DFT results

When BaCoF5 (C2/m) is calculated with r2SCAN+U, the ΔE_hull is 36 meV/atom and the mass per unit volume is 5.03 g/cm^3.